- tetragonal HfRh2Cu (P4/mmm, No. 123): PBEsol+DMFT electronic specific heat coefficient Cel/T 9.696 mJ/(mol K²)
- La5RhZn2 (Pbam): DFT (r2SCAN) hull distance 29 meV atom⁻¹, E_coh per atom 3.88 eV atom⁻¹, density of states at the Fermi energy 1.00 per eV per atom, γ_bare 18.80 mJ/(mol K²), ρ_calc 6.54 g/cc
- tetragonal Sr3MnTiO7 (I4mm, No. 107): r²SCAN+U CV at 50 K 36 J/(mol K), CV at 100 K 108 J/(mol K), CV at 200 K 199 J/(mol K), CV at 298 K 242 J/(mol K), CV at 600 K 282 J/(mol K), CV at 1000 K 293 J/(mol K)
- orthorhombic Ba3RuO5 (Immm, No. 71): PBEsol+DMFT electronic specific heat coefficient Cel/T 63.414 mJ/(mol K²)
- tetragonal HfCo2Si2 (I4/mmm, No. 139): PBEsol+DMFT electronic specific heat coefficient Cel/T 7.415 mJ/(mol K²)
- tetragonal Y2Sc2Ge2N (I4/mmm, No. 139): DFT (r2SCAN) hull distance 0.0 meV atom⁻¹, E_coh per atom 5.46 eV atom⁻¹, density of states at the Fermi energy 0.62 per eV per atom, γ_bare 10.15 mJ/(mol K²), ρ_calc 5.07 g/cc
- monoclinic TiVN(100) slab (P21/c, No. 14), 10.0 Å thin film: PBEsol+DMFT electronic specific heat coefficient Cel/T 6.234 mJ/(mol K²)
- tetragonal FeTi2Si2 (P4/mbm, No. 127): PBEsol+DMFT electronic specific heat coefficient Cel/T 24.265 mJ/(mol K²)